First-principles data

r²SCAN run on CaPd₄Sn₂ [I4/mcm] finished: unit-cell volume (Z = 4) = 548.2 Å³
r2SCAN+D3(BJ) run on InGa7Se6S2 [P3m1] finished: unit-cell volume = 389.6 Å³, number of formula units Z = 1
rev-vdW-DF2 run on Ru₅Ta [Cmmm] finished: unit-cell volume = 171.3 Å³, number of atoms in the cell = 12
r²SCAN run on Nb₄W [P1̄] finished: unit-cell volume (5 atoms) = 87.48 Å³
HSE run on Bi₂CaIn [C2/m] finished: unit-cell volume (8 atoms) = 235.8 Å³
GGA-PBEsol run on AlAs₂Ga [P4̄m2] finished: unit-cell volume = 182.0 Å³, number of formula units Z = 2
r2SCAN+rVV10+SOC run on AlGa₂InN₂P₂ [Pm] finished: unit-cell volume = 130.0 Å³, number of formula units Z = 1, volume per atom = 16.25 Å³
PET-OMat-S (machine-learned potential) run on HgMnSe2 [R3m] finished: unit-cell volume (hexagonal axes, Z = 3) = 337.5 Å³
r²SCAN run on Cd₂PbSSe₂ [I4̄m2] finished: unit-cell volume (12 atoms) = 370.4 Å³, volume per atom = 30.87 Å³
HSE run on La4InSbS9 [P41212] finished: unit-cell volume (120 atoms) = 3034 Å³
GGA-PBEsol run on Na4Br3Cl [Pm-3m] finished: unit-cell volume = 199.6 Å³, number of formula units Z = 1
GGA-PBE run on CrP₂Ta [P3m1] finished: unit-cell volume (4 atoms) = 72.11 Å³
r2SCAN+rVV10 run on C₄H₁₂CoN₂O₆S₂ [P2₁/c] finished: unit-cell volume (Z = 2) = 470.9 Å³
MACE-MPA-0 (machine-learned potential) run on MgCd [P4/mmm] finished: unit-cell volume = 43.37 Å³, number of formula units Z = 1
r²SCAN run on GeSnTe₂ [P2₁/c] finished: unit-cell volume = 508.6 Å³, number of formula units Z = 4
GGA-PBE run on Al₆TiW [C2/m] finished: unit-cell volume = 246.7 Å³, number of formula units Z = 2
r²SCAN run on AlCo₃V₂ [P4/mmm] finished: unit-cell volume (6 atoms) = 71.24 Å³
r²SCAN run on GeInNaSe₄ [I4̄] finished: unit-cell volume = 400.4 Å³, number of formula units Z = 2
r²SCAN run on Ba₄BiO₆ [R3̄c] finished: unit-cell volume (hexagonal axes) = 1263 Å³, number of atoms in the cell = 66
GGA-PBEsol run on Al6Sb5As [Pm] finished: unit-cell volume (Z = 1) = 338.4 Å³
r²SCAN run on AuSnF [C2] finished: unit-cell volume (12 atoms) = 235.7 Å³, volume per atom = 19.64 Å³
r2SCAN+rVV10 run on Ti3Au2NiGaAl2 [Amm2] finished: unit-cell volume (18 atoms) = 277.5 Å³, volume per atom = 15.42 Å³
GGA-PBEsol run on La₂Rh₃Zn [R3̄m] finished: unit-cell volume (hexagonal axes) = 329.2 Å³, number of formula units Z = 3
r²SCAN run on Br₃KV [P6₃/m] finished: unit-cell volume (10 atoms) = 296.6 Å³
HSE run on RbCu3Se2 [C2] finished: unit-cell volume = 510.2 Å³, number of atoms in the cell = 24, volume per atom = 21.26 Å³
r²SCAN run on Fe₃Si₂Tm [Pmmn] finished: unit-cell volume = 515.9 Å³, number of atoms in the cell = 36
GGA-PBEsol run on LaNi₂Ti [Amm2] finished: unit-cell volume (8 atoms) = 139.8 Å³
GGA-PBEsol run on Cu₂GeS₂Se [Imm2] finished: unit-cell volume (12 atoms) = 227.3 Å³, volume per atom = 18.94 Å³
r2SCAN+rVV10 run on Sn5PTe4 [Imm2] finished: unit-cell volume (20 atoms) = 598.0 Å³
r²SCAN run on B₂CrMn₄Si [I4/mcm] finished: unit-cell volume (Z = 4) = 329.6 Å³, volume per atom = 10.30 Å³
r²SCAN run on InAl3AsSb3 [Pm] finished: unit-cell volume = 232.6 Å³, number of formula units Z = 1
GFN1-xTB (tight binding) run on ordered Sn₀.₅Ge₀.₅ [P6₃mc] finished: unit-cell volume (4 atoms) = 113.1 Å³